DFT results

TmAgTe2 (P-421m) by r2SCAN and r2SCAN+rVV10 → ordinary index of refraction no (E ⊥ c) 3.185, refractive index nc (E ∥ c) 3.051
tetragonal ordered Cd0.75Zn0.25Te (#121) by r2SCAN and r2SCAN+rVV10 → ordinary index of refraction no (E ⊥ c) 2.760, refractive index nc (E ∥ c) 2.750